HSE06 predicts that La₃Cr₄AmO₁₂ (Pm) has a theoretical direct gap Eg^dir of 3.07 eV. r2SCAN+U predicts that the ilmenite-type nickel titanate(10-14) surface (on: cation) (remark: with the H2O split) has an adsorption energy of H₂O at a cation site of -1.32 eV and an adsorption energy difference (H₂O minus NH₃) at a metal or metalloid cation site of -0.12 eV. r2SCAN gives CuGaF₆ (R-3) (for T = 600 K) a frequency at 50% cumulative lattice thermal conductivity of 81 cm⁻¹ and a frequency at 90% cumulative lattice thermal conductivity of 191 cm⁻¹. HSE06 + spin-orbit coupling gives Zn4InAs3 (R-3m) an intrinsic electrical conductivity divided by the relaxation time at 300 K of 98 ×10¹⁸ per Ω m s, an intrinsic electrical conductivity divided by the relaxation time at 600 K of 99 ×10¹⁸ per Ω m s and an intrinsic electrical conductivity divided by the relaxation time at 900 K of 100 ×10¹⁸ per Ω m s. PBEsol+DMFT at 600 K with a fixed double counting predicts that NiAl₅Si₂P₈ (I-4m2) (double counting: fixed, bands: pbesol, kelvin: 600) has a percentage of magnetic-ion-derived states at the poorer edge of the DMFT gap Eg, reported as 0 if Eg is zero or set by a wide band of 0.00 %. r2SCAN gives monoclinic AlNbO4 (C2/m) an E_f of -3.09 eV per atom. PBEsol+D3 predicts that ordered MgTe₀.₇₅Se₀.₂₅ (P6₃mc) (remark: doubtful: it includes the strain energy of another functional's geometry) has an E_mix (ref. MgTe and MgSe, both P63mc) of 6.833 meV/atom. Boltzmann equation in PET-OMat, on a structure that the potential relaxed and DFT didn't gives Na₂BaCoO₄ (I-42m) (temperature: 300) a wave-like tunneling fraction of κL at 300 K from the Boltzmann transport equation with a machine learning potential of 25.00 %, a 4-phonon scattering normalised by total scattering for heat-transporting modes at 300 K (phonon Boltzmann equation, MLFF) of 16.0 %, a cutoff MFP giving half of the total lattice thermal conductivity at 300 K by the BTE with a machine-learned force field of 3.6 nm, a lattice thermal conductivity along the a axis at 300 K from the Boltzmann transport equation with a machine learning interatomic potential of 1.64 W/(m·K), a κph,b (300 K, MLIP + BTE) of 1.64 W/(m·K) and a κph ∥ c (300 K, BTE, ML potential) of 1.10 W/(m·K). revTPSS gives WMoTaC₃ (P-6) an electronic density of states near the Fermi level (within about 0.2 eV) of 0.394 states/eV per atom. r2SCAN predicts that MnAgAu6 (Amm2) has a net spin moment of 0.00 Bohr magnetons per atom. PBEsol predicts that ReFe₂Si₃ (Cmmm) has a lowest ω_opt(Γ) (< 0 if imaginary) of 116.8 cm⁻¹. r2SCAN predicts that Ho₃Pt (Pnma) has a holmium 5d density of states at the Fermi energy per eV per holmium atom of 0.95 and a platinum 5d density of states at the Fermi energy per eV per platinum atom of 0.14. r2SCAN gives NaAl(PO₄)F (C2/c) (for T = 600 K) a phononic part of the thermal conductivity for heat flow along the crystallographic a axis of 3.1 W/(m·K), a κL,b of 3.5 W/(m·K) and a lattice thermal conductivity along [001] of 3.0 W/(m·K). r2SCAN gives KGeTaS₅ (P-1) an elastic constant C24 of 2.6 GPa, an elastic constant C25 of -3.2 GPa, an elastic constant C26 of 14.9 GPa, an elastic constant C34 of 4.1 GPa, an elastic constant C35 of -13.8 GPa and an elastic constant C36 of -1.6 GPa. r2SCAN+rVV10 gives amorphous Sb15Si14Se71 (remark: a learned potential made the glass) a dens. of 4.25 g/cm^3. r2SCAN+rVV10 shifted to the HSE06 gap gives C₇H₅AlCl₂O₂ (P-1) a n (λ = 589 nm, E at 20° to a) of 1.56, a refractive index at 589 nm for light polarized at 19° to b of 1.82 and a refractive index (589 nm, 29° from c) of 1.91. r2SCAN gives Y4NS3 (Cmmm) a bulk modulus B0 of 106 GPa. r2SCAN predicts that Li₂AuGa (F-43m) has a colour parameter L* of 95, an a* of -3, a CIE b* of 9 and a colour coordinate C* (CIELAB) of 9. r2SCAN with HSE06 band edges gives F substituting for O (F_O) in Hf₃SnO₈ (P2) (on the 2e position, fractional coordinates 0.28, 0.21, 0.82) a zero-phonon line for hole capture in charge state -1 of 4.09 eV, a Franck-Condon shift dFC for capture of a hole by a center of charge -1 of 1.27 eV, a mean phonon energy of the q → q + 1 hole-capture transition with q = -1 of 62 meV, a lower-bound Huang-Rhys factor for capture of a hole by the defect with charge -1 of 20.3, a classical activation barrier to radiationless hole capture at a centre of charge -1 of 1.58 eV and a vertical emission energy for radiative hole capture by the -1 state of 2.83 eV. r2SCAN predicts that Li₂PtAu₅ (I4/mmm) has a product of resistivity and electron mean free path along the least favourable axis of 14.5 ×10⁻¹⁶ Ω m². r2SCAN shifted to the HSE06 gap predicts that AgBiZnF₆ (P-31c) has a refractive index extrapolated to infinite wavelength of 1.65, an electronic dielectric constant of 2.73, an optical constant n at 589 nm of 1.68, a long-wavelength Δn of 0.056, a Δn(589 nm) of 0.058 and an Abbe number of 40. r2SCAN+D3(BJ) predicts that a sheet of Hf2PSe2 (R-3m) (1 layer) (remark: doubtful) has a workfunction of 5.19 eV. HSE06+BSE gives MgYScHfO₆ (R3) a binding energy Eb of the lowest-energy direct exciton of 1.067 eV, an EX (lowest bright state) of 5.360 eV and a BSE refractive index at 589 nm of 2.084. DD-r2SCANH predicts that Cs₂MgSiS₄ (I-42m) has a theoretical VBM–CBM gap of 5.62 eV.